Simulation summary

beta-Si3N4 in P63/m, Cd on Si's site
functional: DFT-HSE06
remark: further charges may be stable
transition level ε(0/-) measured from the VBM: 0.78 eV
transition level ε(0/-) measured down from the CBM: 4.99 eV
transition level ε(-/2-) measured from the VBM: 1.48 eV
transition level ε(-/2-) measured down from the CBM: 4.29 eV